r2SCAN predicts that SrAgPdF6 (P-31c) has an energy above hull of 98 meV/atom, a cohesive energy of 3.83 eV/atom and a density of 5.13 g/cm³.